First-principles data

* V4InAlC2 in P-6m2: PET-OMat-S (machine-learned potential) unit cell volume 102.1 Å³, number of formula units Z 1
* CdZn7P8Se8S16 in C2: r2SCAN+D4 unit cell volume 1714 Å³, number of formula units Z 2, volume per atom 21.42 Å³
* Si5C3 in P3m1: GGA-PBE unit cell volume (Z = 1) 99.01 Å³, volume per atom 12.38 Å³
* K2Co2ZrO6 in C2/m: PBE+U unit cell volume (22 atoms) 356.8 Å³
* IrTeBr in P3m1: r2SCAN+rVV10 unit cell volume (Z = 1) 77.24 Å³, volume per atom 25.75 Å³
* Co3Cu in Pmmn: EAM (force field) unit cell volume 90.22 Å³, number of atoms in the cell 8
* CsIF2 in P63/mmc: GGA-PBEsol unit cell volume 258.0 Å³, number of formula units Z 2, volume per atom 32.25 Å³
* WS3 (tungsten(VI) sulfide) in Pm-3m: GGA-PBEsol unit cell volume 99.83 Å³, number of formula units Z 1
* HgB2ZrO6 in R-3: MACE-MPA-0 (machine-learned potential) unit cell volume (hexagonal axes) 355.8 Å³, number of atoms in the cell 30
* La2Al3Ge in Pmm2: SevenNet-0 (machine-learned potential) unit cell volume (6 atoms) 146.4 Å³, volume per atom 24.40 Å³
* ZnS (zinc monosulfide) in Cm: r²SCAN unit cell volume 312.8 Å³, number of formula units Z 8
* TiZrC2 in P4/mmm: rev-vdW-DF2 unit cell volume 46.84 Å³, number of formula units Z 1